Simulation summary

[r2SCAN+rVV10] VHf3S4Te4 in P3m1, +3.6% shear strain between [11-20] and [0001]: magnetic moment = 0.1 Bohr magnetons per atom
[r2SCAN+rVV10] SnGe4Te5 in R3m: magnetic moment = 0.0 Bohr magnetons per atom
[r²SCAN] FeAl (iron monoaluminide) in Imma, #74: magnetic moment = 0.0 Bohr magnetons per atom
[r²SCAN] Ni2ScGe in P63/mmc, #194: magnetic moment = 0.0 Bohr magnetons per atom
[r²SCAN] ordered CoSb0.25As0.75 in Pm, #6: magnetic moment = 0.0 Bohr magnetons per atom
[r2SCAN+U] MnCaO2 in P21/m, #11: magnetic moment = 0.0 Bohr magnetons per atom
[r²SCAN] NpK2F6 in Immm, #71: magnetic moment = 0.3 Bohr magnetons per atom
[r²SCAN] IrAgSbO6 in P-31c, #163: magnetic moment = 0.0 Bohr magnetons per atom
[r²SCAN] AlPt3Fe2 in C2/m, #12: magnetic moment = 1.2 Bohr magnetons per atom
[r²SCAN] cubic perovskite BaCrO3 in Pm-3m: magnetic moment = 0.0 Bohr magnetons per atom
[r²SCAN] olivine-type Ca2GeS4: magnetic moment = 0.0 Bohr magnetons per atom
[r²SCAN] Bi2Ga4O9 in Pbam: magnetic moment = 0.0 Bohr magnetons per atom
[r²SCAN] AgCa2TeO6 in P1, #1: magnetic moment = 0.0 Bohr magnetons per atom
[HSE06] WZn3N4 in Pnma, #62: magnetic moment = 0.0 Bohr magnetons per atom
[r²SCAN] CoGdO3 in R-3c, #167: magnetic moment = 0.0 Bohr magnetons per atom
[PBEsol] Mo2VS4 in C2/m, #12, +2.4% uniaxial strain along [001]: magnetic moment = 0.2 Bohr magnetons per atom
[r²SCAN] CdHgCsF6 in C2/m, #12: magnetic moment = 0.0 Bohr magnetons per atom
[r²SCAN] NiCu3 in P-6m2, (11-20) surface, 7.5 Å film: magnetic moment = 0.1 Bohr magnetons per atom
[r²SCAN] HfMnCu3Zn in R3m (remark: not the ground state): magnetic moment = 0.6 Bohr magnetons per atom
[PBEsol+SOC] FeIn2BiO6 in R3, #146 (remark: not the ground state): magnetic moment = 0.5 Bohr magnetons per atom
[r²SCAN] CsLiCrO4 (cesium lithium chromate) in P21/c, #14: magnetic moment = 0.0 Bohr magnetons per atom
[PBEsol] CuAl2-type iron digermanide, at 6 GPa: magnetic moment = 0.3 Bohr magnetons per atom
[HSE06] Ni2ZnGe in Fm-3m: magnetic moment = 0.0 Bohr magnetons per atom
[r2SCAN+rVV10] Fe2HgS2 in I4/mmm, #139: magnetic moment = 0.0 Bohr magnetons per atom